DFT results

Formula & Symmetry & System & Method & Remark & Result \\
\hline
ZnMnScS4 & Imma & at 300 K & r²SCAN & - & 50% thermal conductivity accumulation frequency 47 cm^-1; 90% thermal conductivity accumulation frequency 136 cm^-1 \\
CuInSSe & I2_12_12_1 & - & GGA-PBEsol & without LO-TO splitting & ω_max(Γ) 298 cm^-1 \\
Zn3GaO4 & I-42m & - & r²SCAN & - & imaginary part of the dielectric constant due to interband transitions at 0.5 eV 0.33; imaginary part of the dielectric constant due to interband transitions at 0.75 eV 0.09; imaginary part of the dielectric constant due to interband transitions at 1 eV 0.04; imaginary part of the dielectric constant due to interband transitions at 1.25 eV 0.06; imaginary part of the dielectric constant due to interband transitions at 1.5 eV 0.08; imaginary part of the dielectric constant due to interband transitions at 2 eV 0.05 \\
Cu3CrS4 & I-42m & - & r²SCAN & - & imaginary part of the dielectric constant due to interband transitions at 3 eV 8.4; imaginary part of the dielectric constant due to interband transitions at 5 eV 2.0 \\